Formula  Space group  Functional  Magnetic moment per atom [μB/atom]
Co2Ni2Be3Si  #166  r2SCAN  0.00